r2SCAN+U+rVV10 gives CdI2-type titanium(II) chloride an electron occupation of the 3d subshell per titanium atom of 2.7, a normalized first moment of the occupied Ti 3d projected density of states about the VBM of -1.43 eV, an electron occupation of the 3p subshell per chlorine atom of 5.5 and a normalized first moment of the occupied Cl 3p projected density of states about the VBM of -4.60 eV.
r2SCAN meta-GGA gives FeTeS (Pmn21) an electron occupation of the 3d subshell per iron atom of 7.0, a normalized first moment of the occupied Fe 3d projected density of states about the VBM of -1.41 eV, an electron occupation of the 5s subshell per tellurium atom of 1.8, a normalized first moment of the occupied Te 5s projected density of states about the VBM of -12.10 eV, an electron occupation of the 5p subshell per tellurium atom of 4.0 and a normalized first moment of the occupied Te 5p projected density of states about the VBM of -4.17 eV.